DFT results

NbRh2Zn (Fm-3m, No. 225) by RPA@r2SCAN => ΔHf -0.5 eV atom⁻¹
LaMg2N4Ta (Pmn21, No. 31) by r²SCAN => elastic constant C11 200 GPa, elastic constant C12 110 GPa, elastic constant C13 108 GPa, elastic constant C22 133 GPa, elastic constant C23 73.6 GPa, elastic constant C33 170 GPa
Ga8La2Ni (P4/mmm, No. 123) by r²SCAN => width of the energy range where the principal components of Re ε differ in sign 0.00 eV, mean imaginary part of the interband dielectric function from 800 to 2500 nm 50
PPt2 (Cmc21, No. 36) by r²SCAN => interband imaginary permittivity ε″ at 0.5 eV 32, interband imaginary permittivity ε″ at 0.75 eV 32, interband imaginary permittivity ε″ at 1 eV 35, interband imaginary permittivity ε″ at 1.25 eV 35, interband imaginary permittivity ε″ at 1.5 eV 33, interband imaginary permittivity ε″ at 2 eV 24
H6MnNa2Rb (P21/c, No. 14) by r²SCAN => formation energy relative to the convex hull 49 meV atom⁻¹, cohesive energy 2.19 eV atom⁻¹, mass density 2.50 g/cm^3
NaFeCl3 (P21/m) by r2SCAN+U+rVV10 => mh* (∥ b) 8.5 m₀
Sn2PtS6 (P-3m1) by rev-vdW-DF2 => me* 0.40 m₀
AsCuNa2 (Cmcm, No. 63) by SevenNet-l3i5 (machine-learned potential) => lowest Γ-point phonon frequency excluding acoustic modes (imaginary reported as negative) 84.79 1/cm
platinum(111) deposited on indium bismuthide (001), fit 2 by r2SCAN+rVV10 => work of separation 1.73 J/m2, closest atomic contact across the interface 2.62 Å, contact potential difference V_CPD 1.36 eV
C2Ti2Zr (R-3m, No. 166) by r²SCAN => Zr-site Vzz -0.52 ×10²¹ V/m², EFG asymmetry (Zr) 0.00, magnitude of CQ(Zr) 2.21 MHz, highest NQR transition frequency for Zr 0.662 MHz, Ti-site Vzz 1.75 ×10²¹ V/m², EFG asymmetry (Ti) 0.00
Ba2O4Sb (I4/mmm, No. 139) by r²SCAN => magnitude of CQ(Sb) 86.2 MHz, highest NQR transition frequency for Sb 25.9 MHz
Cu2HfRb2S4 (C222, No. 21), +1.5% [001] uniaxial strain by r²SCAN => lowest Γ-point phonon frequency excluding acoustic modes (imaginary reported as negative) 52.53 1/cm
Al2Pd5 (Ibam, No. 72) by r²SCAN => Al-site Vzz -1.13 ×10²¹ V/m², EFG asymmetry (Al) 0.70, magnitude of CQ(Al) 4.01 MHz, highest NQR transition frequency for Al 1.11 MHz
CdSiSr (F-43m, No. 216) by r2SCAN+rVV10 => ΔHf -0.3 eV atom⁻¹
Ni7V3 (C2/m, No. 12) by a learned potential, quasi-harmonic to first order, on a structure that the potential relaxed and DFT didn't => orientationally averaged coefficient of linear thermal expansion α at 300 K from a machine-learned interatomic potential 10.0 ×10⁻⁶ K⁻¹, mean linear thermal expansion coefficient from 300 to 1000 K predicted by a machine-learning potential 10.6 ×10⁻⁶ K⁻¹, average Grüneisen parameter at 300 K from a machine-learning potential 1.81, αV KT (300 K, ML potential) 6.10 MPa/K
C26H34N4 (P-1, No. 2) by r2SCAN+rVV10 shifted to the HSE06 gap => long-wavelength index of refraction 1.86, optical permittivity ε_opt 3.47, refractive index n (λ = 589 nm) 2.00, optical anisotropy Δn in the long-wavelength limit 0.429, birefringence at 589 nm 0.566, absorption threshold for vertical transitions at α = 1 μm⁻¹ 2.32 eV